AuSe2O5 in #15 by r²SCAN+rVV10 -> distance to the convex hull 56 meV atom⁻¹, cohesive energy Ec 3.50 eV per atom, crystal density 6.05 g/cm^3, E_form (SOC) -0.560 eV per atom
Li2CaRuF8 in #65 by r2SCAN -> distance to the convex hull 68 meV atom⁻¹, cohesive energy Ec 4.47 eV per atom, crystal density 3.44 g/cm^3
FePaSi2O8 in I-4m2 by r²SCAN+U -> distance to the convex hull 110 meV atom⁻¹, crystal density 5.74 g/cm^3, E_form (SOC) -2.968 eV per atom
Ba2H2O in #72 by r²SCAN+rVV10 -> distance to the convex hull 81 meV atom⁻¹, cohesive energy Ec 3.84 eV per atom, crystal density 4.11 g/cm^3
RbKTl2I8 in #82 by r²SCAN+rVV10 -> distance to the convex hull 47 meV atom⁻¹, cohesive energy Ec 2.29 eV per atom, crystal density 4.78 g/cm^3, E_form (SOC) -0.778 eV per atom
Ba2SrB6O12 in #167 by r2SCAN -> distance to the convex hull 2 meV atom⁻¹, cohesive energy Ec 6.58 eV per atom, crystal density 3.69 g/cm^3
K4CoO4 in #137 by r²SCAN+U -> distance to the convex hull 20 meV atom⁻¹, crystal density 2.92 g/cm^3
K3MoH8 in #121 by r2SCAN -> distance to the convex hull 0.0 meV atom⁻¹, cohesive energy Ec 2.50 eV per atom, crystal density 2.24 g/cm^3
NiAsO3 in #1 by r²SCAN+U -> distance to the convex hull 55 meV atom⁻¹, crystal density 5.02 g/cm^3
CaAgVO4 in #62 by r2SCAN -> distance to the convex hull 0.0 meV atom⁻¹, cohesive energy Ec 5.41 eV per atom, crystal density 4.50 g/cm^3
Cu3ScS3 in #148 by r2SCAN -> distance to the convex hull 10 meV atom⁻¹, cohesive energy Ec 4.45 eV per atom, crystal density 4.85 g/cm^3
Y2UPuO8 in Pmmm by r2SCAN -> distance to the convex hull 11 meV atom⁻¹, cohesive energy Ec 7.00 eV per atom, crystal density 8.64 g/cm^3, E_form (SOC) -3.713 eV per atom